## FePt5 (P-62m, No. 189)
r2SCAN results
distance to the convex hull: 82 meV/atom
energy of cohesion: 5.65 eV/atom
DOS at the Fermi level: 0.68 per eV per atom
bare Sommerfeld coefficient: 9.66 mJ/(mol K²)
crystallographic density Dx: 19.06 g/cc
E_form (SOC): -0.131 eV/atom

## CeIr3Si2 (P6/mmm, No. 191)
r2SCAN results
distance to the convex hull: 63 meV/atom
energy of cohesion: 6.77 eV/atom
DOS at the Fermi level: 0.62 per eV per atom
bare Sommerfeld coefficient: 8.76 mJ/(mol K²)
crystallographic density Dx: 12.92 g/cc
E_form (SOC): -0.966 eV/atom

## Ba2Cu2SbAs (P-6m2)
r²SCAN+rVV10 results
distance to the convex hull: 17 meV/atom
energy of cohesion: 3.95 eV/atom
DOS at the Fermi level: 0.11 per eV per atom
bare Sommerfeld coefficient: 1.62 mJ/(mol K²)
crystallographic density Dx: 6.19 g/cc
E_form (SOC): -0.859 eV/atom

## stoichiometric AuZn
r2SCAN results
volume change vs. the unreacted elements: -2.38 %
heat of formation: -42.6 kJ/mol
energy relative to competing phases: -9.2 kJ/mol
Young's modulus E: 70.1 GPa
bulk modulus: 136 GPa
shear modulus: 25 GPa

## Ca2Mn2Ge2N (C2/m)
r2SCAN results
distance to the convex hull: 0.0 meV/atom
energy of cohesion: 4.04 eV/atom
DOS at the Fermi level: 0.24 per eV per atom
bare Sommerfeld coefficient: 3.99 mJ/(mol K²)
crystallographic density Dx: 4.67 g/cc

## CaGaAl (P63mc, No. 186)
r2SCAN results
distance to the convex hull: 3 meV/atom
energy of cohesion: 3.32 eV/atom
DOS at the Fermi level: 0.11 per eV per atom
bare Sommerfeld coefficient: 0.75 mJ/(mol K²)
crystallographic density Dx: 3.50 g/cc

## LaMgIrGe2 (I-4m2, No. 119)
r2SCAN results
distance to the convex hull: 50 meV/atom
energy of cohesion: 4.83 eV/atom
DOS at the Fermi level: 0.37 per eV per atom
bare Sommerfeld coefficient: 4.40 mJ/(mol K²)
crystallographic density Dx: 8.45 g/cc
E_form (SOC): -0.725 eV/atom

## KH4C2PO6 (P21)
r2SCAN results
S_vib(50 K): 24 J/(mol K)
S_vib(100 K): 69 J/(mol K)
S_vib(200 K): 144 J/(mol K)
S_vib(298 K): 204 J/(mol K)
S_vib(600 K): 350 J/(mol K)
S_vib(1000 K): 489 J/(mol K)

## CaCoRh4P2 (Immm)
PBEsol+DMFT results
γ: 15.096 mJ/(mol K²)

## FeCo3 (Pmmn, No. 59)
PBEsol+DMFT results
γ: 47.64 mJ/(mol K²)

## Ti2NbCo3 (Imma, No. 74)
r2SCAN results
distance to the convex hull: 10 meV/atom
energy of cohesion: 5.30 eV/atom
DOS at the Fermi level: 0.55 per eV per atom
bare Sommerfeld coefficient: 7.74 mJ/(mol K²)
crystallographic density Dx: 7.34 g/cc

## LaPt4Si (Cmcm, No. 63)
r2SCAN results
distance to the convex hull: 121 meV/atom
energy of cohesion: 6.17 eV/atom
DOS at the Fermi level: 0.33 per eV per atom
bare Sommerfeld coefficient: 4.68 mJ/(mol K²)
crystallographic density Dx: 14.85 g/cc
E_form (SOC): -0.907 eV/atom

## Ac3Zn2Si4 (C2/m, No. 12), element: Zn
PBEsol, harmonic results
ratio of upper to lower edge frequency of the lowest phonon band gap (PBEsol, 1 if no gap): 1.1
PBEsol zero-point energy: 32.7 meV/atom
phonon entropy at 298 K calculated with the PBEsol functional: 306.9 J/(mol K)
Zn-projected mean phonon frequency from PBEsol: 149 1/cm
Zn-sublattice mean force constant with the PBEsol functional: 104 N/m
PBEsol rms displacement of Zn along one axis at 0 K: 0.0451 angstrom

## TiTa5Mo6 (Immm, No. 71)
r2SCAN results
distance to the convex hull: 22 meV/atom
energy of cohesion: 6.69 eV/atom
DOS at the Fermi level: 0.88 per eV per atom
bare Sommerfeld coefficient: 25.0 mJ/(mol K²)
crystallographic density Dx: 12.82 g/cc
E_form (SOC): -0.170 eV/atom

## Mn2FeNbO6 (R3, No. 146)
r²SCAN+U results
Cv (T = 50 K): 25 J/(mol K)
Cv (T = 100 K): 81 J/(mol K)
Cv (T = 200 K): 160 J/(mol K)
Cv (T = 298 K): 198 J/(mol K)
Cv (T = 600 K): 234 J/(mol K)
Cv (T = 1000 K): 244 J/(mol K)

## CuReCl6 (C2/m, No. 12)
r²SCAN+rVV10 results
distance to the convex hull: 32 meV/atom
energy of cohesion: 3.33 eV/atom
DOS at the Fermi level: 0.22 per eV per atom
bare Sommerfeld coefficient: 4.16 mJ/(mol K²)
crystallographic density Dx: 4.02 g/cc
E_form (SOC): -0.823 eV/atom

## TiSnSSe3 (Cm)
PBEsol+DMFT results
γ: 3.984 mJ/(mol K²)

## HfTiB3 (Cmcm, No. 63)
r2SCAN results
distance to the convex hull: 7 meV/atom
energy of cohesion: 6.92 eV/atom
DOS at the Fermi level: 0.24 per eV per atom
bare Sommerfeld coefficient: 2.85 mJ/(mol K²)
crystallographic density Dx: 8.43 g/cc
E_form (SOC): -0.992 eV/atom

## Ba3Sn2Sb4 (C2/m, No. 12)
r²SCAN+rVV10 results
distance to the convex hull: 41 meV/atom
energy of cohesion: 3.58 eV/atom
DOS at the Fermi level: 0.21 per eV per atom
bare Sommerfeld coefficient: 4.50 mJ/(mol K²)
crystallographic density Dx: 5.72 g/cc
E_form (SOC): -0.828 eV/atom

## AlOCl (Pmmn, No. 59)
r²SCAN+rVV10 results
Cv (T = 50 K): 6.3 J/(mol K)
Cv (T = 100 K): 20.4 J/(mol K)
Cv (T = 200 K): 43.5 J/(mol K)
Cv (T = 298 K): 56.1 J/(mol K)
Cv (T = 600 K): 69.0 J/(mol K)
Cv (T = 1000 K): 72.6 J/(mol K)
experiment: AlOCl (phase not stated): heat capacity 13.6 cal/(mol K) (298 K)

## Mn (P63/mmc, No. 194)
PBEsol+DMFT results
γ: 4.190 mJ/(mol K²)
experiment: Mn (phase not stated): Sommerfeld coefficient 13.8 mJ/(mol K²) (2 to 4 K)

## Ta4Si (P2/c, No. 13)
PET-MAD, harmonic, on a structure that the potential relaxed and DFT didn't results
MLIP ratio of the top to the bottom of the first phonon gap (1 if gapless): 1.32
vibrational zero-point energy calculated with a machine learning force field: 31.7 meV/atom
vibrational entropy at 298 K by a learned potential: 173.0 J/(mol K)

## HfZr2Rh2PdAl3 (Amm2, No. 38)
r2SCAN results
distance to the convex hull: 4 meV/atom
energy of cohesion: 5.72 eV/atom
DOS at the Fermi level: 0.47 per eV per atom
bare Sommerfeld coefficient: 9.90 mJ/(mol K²)
crystallographic density Dx: 8.09 g/cc
E_form (SOC): -0.886 eV/atom

## SrAg10In2 (Fmmm)
r2SCAN results
distance to the convex hull: 62 meV/atom
energy of cohesion: 2.80 eV/atom
DOS at the Fermi level: 0.29 per eV per atom
bare Sommerfeld coefficient: 8.7 mJ/(mol K²)
crystallographic density Dx: 8.84 g/cc